Computed values

CaPdF₆ (space group Fm-3m, cubic) by r2SCAN+D3(BJ) → cell volume V (32 atoms) 564.5 Å³